Computed values

Al2Mo2Ti3C3 (R3m) was studied in PBEsol, where its N(E) within ~0.4 eV of EF equals 0.442 states/eV per atom. Within r2SCAN + SOC, Fe5Rh (C2/m) is found to have a spin magnetization of 2.34 T. RhRu (Pmmn) (on the lattice of RuPt) was studied in HSE06, where its calculated band gap equals 0.0 eV. Within r²SCAN, Pt migration by the interstitial mechanism in MgO (Fm-3m) (rock-salt, charge 0) is found to have a 3D migration energy barrier Em of 0.92 eV. InAu3Y2 (Fmmm) was studied in r²SCAN, where its Bader partial charge averaged over Y sites equals 1.76 e, its Bader partial charge averaged over Au sites equals -1.13 e and its Bader partial charge averaged over In sites equals -0.12 e. Within r2SCAN+rVV10, a cubic NbC (100)/cubic Mo3Al2C (100) stack is found to have an ideal work of separation (W_sep) of 3.48 J/m², a shortest interfacial contact distance of 1.43 angstrom and a Φ(NbC) − Φ(Mo3Al2C) of -0.583 eV. Within r2SCAN-L, Na2CdGe2Se6 (Cc) is found to have a length of lattice vector a of 7.630 angstrom, a b-axis lattice constant of 13.278 angstrom, a cell length c of 12.223 angstrom and a β angle of 98.42 °. Sn2O3 (R-3) was studied in HSEsol, where its calculated lowest direct bandgap equals 3.45 eV, its calculated band-gap energy (incl. SOC) equals 3.37 eV, its ρ equals 5.51 g cm⁻³ and its decomposition energy ΔEd (compound minus competing phases) equals 77 meV per atom. Within r²SCAN, Zn2Au2Ag3 (Immm) is found to have an electronic DOS at the Fermi energy of 0.31 per eV per atom. Al8Pd4La (I4/mmm) was studied in r²SCAN, where its average QTAIM atomic volume of La equals 21.1 Å3, its average QTAIM atomic volume of Pd equals 24.4 Å3 and its average QTAIM atomic volume of Al equals 12.0 Å3. Within r²SCAN, the (110) surface of LaYGa2 (P4/mmm) (5.1 Å film) is found to have a surface formation energy of 1.0 J/m². Within r2SCAN+rVV10, BaAuF (Cmcm) (remark: elastically unstable) is found to have an elastic constant C11 of 68.1 GPa, an elastic constant C12 of 33.6 GPa, an elastic constant C13 of 31.4 GPa, an elastic constant C22 of 47.2 GPa, an elastic constant C23 of 47.3 GPa and an elastic constant C33 of 85.5 GPa. Within r²SCAN, CuCdF4 (I4/mcm) is found to have a Cu–F nearest-neighbor distance of 1.90 angstrom and a Cd–F nearest-neighbor distance of 2.32 angstrom. Within r²SCAN, F migration by the interstitial mechanism in ZnS (zinc-blende, charge -1) (remark: this method missed its lab check) is found to have an energy barrier for migration in three dimensions of 1.36 eV. Within r²SCAN, ZnTiZrN (Cmcm) is found to have a Vzz at the N nucleus of -0.72 ×10²¹ V/m², an electric field gradient asymmetry η at the nitrogen nucleus of 0.32, a magnitude of the N quadrupole coupling constant of 0.357 MHz and a N NQR frequency ν_NQR (highest line) of 0.297 MHz. Within r2SCAN+rVV10 shifted to the HSE06 gap, TlCsO (C2/m) is found to have a calculated offset of the absorption onset above the band gap of 0.46 eV, a photon energy at which the direct absorption coefficient reaches 10 μm⁻¹ of 3.23 eV, an absorption coefficient at 589 nm from direct transitions of 0.00 per μm and a limiting efficiency of a 0.5-micrometre-thick solar cell based on the direct absorption spectrum of 7.3 %.